Formula & Symmetry & Method & Result \\
\hline
Ti2AgAl3 & P2/m & SOGGA & unit-cell volume 94.20 Å³; number of atoms in the cell 6 \\
Sc3ZnAl2 & P4/mmm & r²SCAN & unit cell volume 113.8 Å³; number of atoms in the cell 6; volume per atom 18.97 Å³ \\
K$_{3}$P & P6$_{3}$/mmc, No. 194 & BLYP & volume of the unit cell 302.7 Å³; number of atoms in the cell 8; volume per atom 37.84 Å³ \\
Ta$_{2}$I & C2/m, No. 12 & r²SCAN & conventional cell volume (Z = 2) 128.4 Å³ \\
BaZnF$_{4}$ & Cmc2$_{1}$, No. 36 & revPBE & unit cell volume (Z = 4) 393.6 Å³ \\
SnO$_{2}$ & Ibam, No. 72 & r2SCAN+D3(BJ) & volume of the conventional unit cell (Z = 12) 608.1 Å³; volume per atom 16.89 Å³ \\
RbAc(HF$_{2}$)$_{2}$F$_{2}$ & C2/c, No. 15 & r²SCAN & conventional cell volume 552.0 Å³; number of formula units Z 4 \\
Ag$_{2}$Tl$_{3}$MnF$_{9}$ & Pmc2$_{1}$, No. 26 & PBE+U & cell volume 542.4 Å³; number of atoms in the cell 30; volume per atom 18.08 Å³ \\